{"formula": "K3Cu3As2", "sg": "R-3m", "case": "electrons", "xc": "HSE06 with spin–orbit coupling", "(PF/τ)_max (300 K) [×10¹⁰ W/(m K² s)]": 14, "(PF/τ)_max (600 K) [×10¹⁰ W/(m K² s)]": 41, "(PF/τ)_max (900 K) [×10¹⁰ W/(m K² s)]": 71}
{"formula": "SrLu₂O₄ (strontium lutetium oxide)", "sg": "Cmcm", "case": "negative charge carriers (e⁻)", "xc": "r²SCAN with spin–orbit coupling", "(PF/τ)_max (300 K) [×10¹⁰ W/(m K² s)]": 3.9, "(PF/τ)_max (600 K) [×10¹⁰ W/(m K² s)]": 11, "(PF/τ)_max (900 K) [×10¹⁰ W/(m K² s)]": 20}